LAK predicts that trigonal Sn2Ge3Pb3 [P3m1, #156] has a conventional cell volume of 284.1 Å³, a number of formula units Z of 1 and a volume per atom of 35.51 Å³.

PBE+D3(BJ) predicts that 3R-MoSe2 [R3m, #160] has a cell volume V (hexagonal axes) of 177.3 Å³ and a number of formula units Z of 3.

r2SCAN meta-GGA gives 19H-SiC a unit cell volume (38 atoms) of 392.3 Å³.

GGA-PBE gives AgCuSn2 [P-3m1] a unit cell volume of 86.57 Å³ and a number of formula units Z of 1.

r2SCAN meta-GGA gives trigonal Pt3Pd2Cu [P-3m1, #164] a unit-cell volume (6 atoms) of 87.85 Å³ and a volume per atom of 14.64 Å³.

GGA-PBEsol gives hexagonal Sc2GaAlO6 [P-6m2, #187] a volume of the conventional unit cell of 106.7 Å³ and a number of formula units Z of 1.

PBE+D3 predicts that trigonal InGa2P2Sb [P3m1, #156] has a cell volume (Z = 1) of 152.1 Å³ and a volume per atom of 25.36 Å³.

PET-MAD-S 1.6+D3(BJ) (machine-learned potential) gives tetragonal ScGaAlN3 [I4mm, #107] a unit cell volume of 115.4 Å³ and a number of atoms in the cell of 12.

r2SCAN meta-GGA predicts that ilmenite-type MnSnO3 [R-3, #148] has a unit cell volume (hexagonal axes) of 362.0 Å³ and a number of formula units Z of 6.

r2SCAN meta-GGA gives rhombohedral VPt2Al4 [R-3m, #166] a cell volume (hexagonal axes, 21 atoms) of 324.4 Å³.

r2SCAN+rVV10 predicts that monoclinic C6H12Cl2MnN4O2 [P2_1/c, #14] has a unit cell volume of 569.2 Å³ and a number of formula units Z of 2.

r2SCAN meta-GGA gives cubic perovskite RbPbF3 a conventional cell volume (5 atoms) of 110.7 Å³.